DFT results

Formula & Symmetry & Theory & Atomic volume [Å3/atom] \\
\hline
AlInTiHf & P4mm & PET-OMat-S (machine-learned potential) & 19.0 \\
PuTl$_2$LiBr$_6$ & P2$_1$/c & r²SCAN+U & 32.5 \\